Computed values

When Ca3SnF2 (Cmcm) (at 1 GPa) is calculated with DFT (PBEsol), the atomic volume is 21.9 Å3/atom.
We ran DFT (r2SCAN) on Al₅Co₂NiPtRu (Amm2, #38) and found that its atomic volume is 12.5 Å3/atom.